Calculations on orthorhombic Sr-Pb-Bi compound SrPb2Bi in No. 63 with r2SCAN+rVV10 yield a unit cell volume (16 atoms) of 525.1 Å³.

Calculations on trigonal Zn4S2SeTe in No. 156 with DFT-r2SCAN yield a unit cell volume of 360.0 Å³, a number of atoms in the cell of 16 and a volume per atom of 22.50 Å³.

With r2SCAN+rVV10, we obtain for kesterite CZGeSe a unit cell volume (16 atoms) of 343.5 Å³.

Calculations on orthorhombic Ba-Ir-Pt-Au compound Ba8IrPt2Au in No. 65 with DFT-r2SCAN yield a unit cell volume of 1060 Å³, a number of atoms in the cell of 24 and a volume per atom of 44.18 Å³.

Calculations on Mg4SeTe3 in I-42m with HISS+SOC yield a unit cell volume of 504.9 Å³, a number of formula units Z of 2 and a volume per atom of 31.56 Å³.

With r2SCAN+U+rVV10, we obtain for rhombohedral gadolinium magnesium manganese oxide Gd2MgMnO6 in No. 148 a unit cell volume (hexagonal axes, 30 atoms) of 327.6 Å³.

Calculations on rhombohedral cadmium mercury telluride CdHgTe2 in No. 160 with PBE+D3(BJ) yield a unit cell volume (hexagonal axes) of 420.5 Å³ and a number of formula units Z of 3.

With PET-MAD-S 1.6 (machine-learned potential), we obtain for trigonal Hg2Cd4S3Se3 in No. 156 a unit cell volume of 328.0 Å³ and a number of formula units Z of 1.

Calculations on orthorhombic Sb2Te2Se in No. 71 with DFT-PBEsol yield a unit cell volume of 303.9 Å³ and a number of atoms in the cell of 10.

With DFT-r2SCAN, we obtain for tetragonal Sr-Rh-Pt-Ga compound SrRhPtGa2 in No. 119 a unit cell volume of 193.8 Å³ and a number of formula units Z of 2.

With PET-MAD-S 1.6 (machine-learned potential), we obtain for trigonal Ag-Cu-Al compound Ag2CuAl3 in No. 156 a unit cell volume (Z = 1) of 93.49 Å³.

Calculations on monoclinic BiSbSe3 in No. 11 with DFT (LDA) yield a unit cell volume (10 atoms) of 285.4 Å³.

Calculations on rhombohedral Sb2Se2S in No. 166 with DFT-r2SCAN yield a unit cell volume (hexagonal axes) of 408.4 Å³ and a number of atoms in the cell of 15.

Calculations on hexagonal CuMnOSe in No. 186 with r2SCAN+rVV10 yield a unit cell volume of 117.8 Å³ and a number of formula units Z of 2.

Calculations on rhombohedral cadmium mercury zinc sulfide CdHg3Zn3S7 in No. 160 with Stillinger-Weber (force field) yield a unit cell volume (hexagonal axes, Z = 3) of 951.3 Å³.

With DFT-r2SCAN, we obtain for orthorhombic scandium nickel carbide ScNiC2 in No. 38 a unit cell volume (Z = 2) of 84.64 Å³.

Calculations on tetragonal Mg-Y-Ag compound MgY2Ag in No. 123 with vdW-DF3-opt1 yield a unit cell volume of 97.91 Å³ and a number of atoms in the cell of 4.

Calculations on CsAsTe2 in P21/c with r2SCAN+rVV10 yield a unit cell volume (Z = 4) of 611.8 Å³.

With LAK, we obtain for tetragonal Ba3Ca3GaBiO2 in No. 115 a unit cell volume of 282.9 Å³ and a number of formula units Z of 1.

Calculations on tetragonal scandium aluminum nitride ScAlN2 in No. 123 with DFT-PBE yield a unit cell volume of 40.69 Å³, a number of formula units Z of 1 and a volume per atom of 10.17 Å³.

Calculations on AlSbP2Cl2 in P2/m with DFT-PBEsol yield a unit cell volume (6 atoms) of 131.8 Å³.

Calculations on LaYIn2S6 in Pmn21 with PET-OMat-S (machine-learned potential) yield a unit cell volume of 464.5 Å³ and a number of formula units Z of 2.

With MS2, we obtain for half-Heusler ZrPtSn a unit cell volume (Z = 4) of 254.8 Å³.

With DFT-PBEsol, we obtain for rhombohedral SrCaMgN6C6O6 in No. 146 a unit cell volume (hexagonal axes) of 644.7 Å³ and a number of formula units Z of 3.

Calculations on LuNi2 Laves phase in Fd-3m with SevenNet-l3i5 (machine-learned potential) yield a unit cell volume of 351.0 Å³ and a number of atoms in the cell of 24.

Calculations on Ta4SnC2As in P-6m2 with PET-MAD-S 1.6 (machine-learned potential) yield a unit cell volume of 120.2 Å³, a number of atoms in the cell of 8 and a volume per atom of 15.02 Å³.

Calculations on Hg4Se3Te in R3m with r2SCAN+SOC yield a unit cell volume (hexagonal axes, 24 atoms) of 736.0 Å³ and a volume per atom of 30.67 Å³.

Calculations on trigonal Hf2N2S in No. 164 with DFT-r2SCAN yield a unit cell volume (Z = 1) of 70.60 Å³ and a volume per atom of 14.12 Å³.

Calculations on Ti5Pt4Ga in P4/mmm with DFT-r2SCAN yield a unit cell volume (10 atoms) of 154.5 Å³.

Calculations on trigonal Hg2STe in No. 156 with Stillinger-Weber (force field) yield a unit cell volume of 116.1 Å³ and a number of atoms in the cell of 4.

With r2SCAN+rVV10, we obtain for monoclinic Tl2Ge3Cl8 in No. 12 a unit cell volume of 747.2 Å³ and a number of formula units Z of 2.

With DFT-HSE06, we obtain for hcp elemental magnesium a unit cell volume (2 atoms) of 45.70 Å³.